Within RPBE, Bi5Sn2In5 (C2/m, #12) (remark: relaxed again to a volume 9% larger than its try's) is found to have a RPBE adsorption energy of CO of 0.00 eV.